compound, space group, system, theory, result
CuAu2Ga2, Cmc21, -, r2SCAN, E_above_hull 49 meV atom⁻¹; cohesive energy (E_coh) 3.41 eV/atom; Fermi-level density of states 0.24 per eV per atom; bare linear specific-heat coefficient γb 2.75 mJ/(mol K²); D_calc 12.35 g/cm^3; heat of formation with spin-orbit effects included -0.145 eV/atom
MoAlInO6, P4_2nm, -, r2SCAN, CV at 50 K 16.2 J/(mol K); CV at 100 K 54.0 J/(mol K); CV at 200 K 122.4 J/(mol K); CV at 298 K 162.0 J/(mol K); CV at 600 K 205.2 J/(mol K); CV at 1000 K 216.9 J/(mol K)
Co2FeGa, Fm-3m, -, "r2SCAN, harmonic, at constant volume", lattice specific heat at 298 K in the harmonic approximation (r2SCAN) 90.8 J/(mol K)
Sn4Bi2Se7, C2/m, -, r2SCAN+rVV10, S_vib at 50 K 129 J/(mol K); S_vib at 100 K 295 J/(mol K); S_vib at 200 K 500 J/(mol K); S_vib at 298 K 627 J/(mol K); S_vib at 600 K 852 J/(mol K); S_vib at 1000 K 1017 J/(mol K)
LiO2, R-3m, -, "r2SCAN, harmonic", "vib. entropy (298 K, r2SCAN) 57.0 J/(mol K); r2SCAN maximum zone-center phonon frequency without the nonanalytic correction 1283 cm⁻¹; wavenumber of the largest imaginary mode at the r²SCAN level (written as negative, 0 if absent) 0 cm⁻¹; lowest Γ-point optical phonon frequency (r2SCAN, negative if imaginary) 307 cm⁻¹; average phonon frequency ⟨ω⟩ calculated with r2SCAN 373 cm⁻¹; zero-point energy EZP from r2SCAN phonons 69.3 meV atom⁻¹"
Ga7BN8, Cm, -, r2SCAN, equilibrium volume at 300 K 10.69 Å^3/atom; mass density at 300 K 5.93 g/cm^3; static-lattice bulk modulus 209 GPa; volumetric elastic modulus at 0 K 203 GPa; volumetric elastic modulus at 300 K 202 GPa; constant-pressure heat capacity at 300 K 272 J/(mol K)
TaTi, P2_1/m, -, r2SCAN, E_above_hull 57 meV atom⁻¹; cohesive energy (E_coh) 6.27 eV/atom; Fermi-level density of states 1.10 per eV per atom; bare linear specific-heat coefficient γb 5.20 mJ/(mol K²); D_calc 10.78 g/cm^3; heat of formation with spin-orbit effects included 0.048 eV/atom
VRu8, I4/mmm, on the lattice of VNi8, PBEsol+DMFT, Sommerfeld coefficient γ 20.790 mJ/(mol K²)
VSrTlO4, P2_12_12_1, -, r2SCAN, CV at 50 K 45.5 J/(mol K); CV at 100 K 84.7 J/(mol K); CV at 200 K 121.8 J/(mol K); CV at 298 K 140.0 J/(mol K); CV at 600 K 162.4 J/(mol K); CV at 1000 K 170.1 J/(mol K)
Zn5Ag2, R-3m, -, r2SCAN, E_above_hull 70 meV atom⁻¹; cohesive energy (E_coh) 1.84 eV/atom; Fermi-level density of states 0.20 per eV per atom; bare linear specific-heat coefficient γb 3.29 mJ/(mol K²); D_calc 8.56 g/cm^3
Zr3BBi, Cmcm, -, r2SCAN, E_above_hull 0.0 meV atom⁻¹; cohesive energy (E_coh) 5.71 eV/atom; Fermi-level density of states 0.49 per eV per atom; bare linear specific-heat coefficient γb 5.80 mJ/(mol K²); D_calc 8.08 g/cm^3; heat of formation with spin-orbit effects included -0.586 eV/atom
FeRuLaP2, I-4m2, "(100) slab, 3.9-Å-thick slab", PBEsol+DMFT, Sommerfeld coefficient γ 49.055 mJ/(mol K²)
YSc2Pd9, P4/mmm, -, r2SCAN, E_above_hull 4 meV atom⁻¹; cohesive energy (E_coh) 4.96 eV/atom; Fermi-level density of states 0.52 per eV per atom; bare linear specific-heat coefficient γb 14.9 mJ/(mol K²); D_calc 9.72 g/cm^3
Ni2LaMgSi2, P-3m1, "(11-20) slab, 6.1-Å-thick slab", PBEsol+DMFT, Sommerfeld coefficient γ 11.466 mJ/(mol K²)
Ta4Ti, C2/m, -, PBEsol+DMFT at 600 K with a fixed double counting, magnetic-ion contribution to the states at the poorer edge of the DMFT gap (0 if there is no gap or a wide band sets it) 0.00 %; electronic heat capacity coefficient by DMFT 21.60 mJ/(mol K²)
Rh5SrP2, Immm, -, "r2SCAN, quasi-harmonic to first order, at constant pressure, with the electrons' part, if any", constant-pressure heat capacity Cp at 300 K computed with the r2SCAN functional 190.4 J/(mol K)